* I41/amd HfSiO4(100) on I-42d AgGaSe2(101): r2SCAN+rVV10 work of interfacial separation 0.41 J/m^2, d$_{min}$ (film–substrate) 1.93 Å, interfacial dipole energy -0.13 eV
* NiAl (110)/polar orthorhombic hafnia-type HfO$_2$ (110) stack: r2SCAN+rVV10 (remark: this method failed a lab check: a work of adhesion's change between two substrates) work of separation (WoS) 1.71 J/m^2, work of adhesion (capped at twice the metal surface energy) 1.71 J/m^2, equilibrium contact angle 98 °
* F-43m YPtSb(100) on P21/c TaON(11-1): r2SCAN+rVV10 work of interfacial separation 1.27 J/m^2, d$_{min}$ (film–substrate) 2.10 Å, interfacial dipole energy -0.372 eV
* P63/mmc Tc(0001) on P-6m2 InSe(0001): r2SCAN+rVV10 (remark: this method failed a lab check: work of separation) work of interfacial separation 1.13 J/m^2
* tetragonal AgInS$_2$ (110) on top of cubic Ge (110): r2SCAN+rVV10 work of separation (WoS) 1.60 J/m^2, closest approach of atoms across the junction 2.31 Å, dipole at the interface 0.26 eV
* cubic K$_2$SiF$_6$ (110) on top of orthorhombic perovskite GdGaO$_3$ (001): r2SCAN+rVV10 work of interfacial separation 0.63 J/m^2, d$_{min}$ (film–substrate) 2.29 Å, interfacial dipole energy -0.49 eV
* cubic HoTl (100) on top of cubic NaCl (100): r2SCAN+rVV10 (remark: this method failed a lab check: work of separation) work of interfacial separation 0.468 J/m^2
* P21/m HfSe3(001) on Fm-3m PbSe(110): r2SCAN+rVV10 work of interfacial separation 0.31 J/m^2, d$_{min}$ (film–substrate) 3.52 Å, interfacial dipole energy -0.03 eV
* P63mc AlN(11-20) on Cmc21 Ge2ON2(110): r2SCAN+rVV10 work of interfacial separation 3.24 J/m^2, d$_{min}$ (film–substrate) 1.85 Å, interfacial dipole energy -0.149 eV
* fcc Cu (111) on top of orthorhombic PtF$_4$ (110): r2SCAN+rVV10 (remark: this method failed a lab check: work of separation) work of interfacial separation 1.13 J/m^2
* orthorhombic MgB$_4$ (001) on top of tetragonal Bi$_2$O$_2$Se (112): r2SCAN+rVV10 work of interfacial separation 1.73 J/m^2, d$_{min}$ (film–substrate) 1.95 Å
* cubic CsBr (110) on top of SiC (110) [F$\bar{4}$3m]: r2SCAN+rVV10 work of interfacial separation 0.65 J/m^2, d$_{min}$ (film–substrate) 2.56 Å, interfacial dipole energy -2.74 eV
* Os (0001)/TiO2-terminated SrTiO$_3$ (001) stack: r2SCAN+rVV10 (remark: this method failed a lab check: a work of adhesion's change between two substrates) work of separation (WoS) 1.75 J/m^2, work of adhesion (capped at twice the metal surface energy) 1.75 J/m^2, equilibrium contact angle 121 °
* hexagonal La (0001) on top of rhombohedral LiTaO$_3$ (11$\bar{2}$0): r2SCAN+rVV10 (remark: this method failed a lab check: work of separation) work of interfacial separation 1.87 J/m^2
* Ca (111)/Nb-terminated Nb$_2$AlC (0001) stack: r2SCAN+rVV10 work of separation (WoS) 2.20 J/m^2, work of adhesion (capped at twice the metal surface energy) 1.12 J/m^2, equilibrium contact angle 0 °, interfacial separation 2.86 Å
* cubic SrS (100) on top of calcium ferrite-type SrIn$_2$O$_4$ (001): r2SCAN+rVV10 work of interfacial separation 0.825 J/m^2, d$_{min}$ (film–substrate) 2.45 Å, interfacial dipole energy -0.485 eV